Simulation summary

Sr2ErReO6 (space group Fm-3m)
functional: r²SCAN
remark: 4f levels left out
states at Fermi level with spin-orbit coupling: 0.21 per eV per atom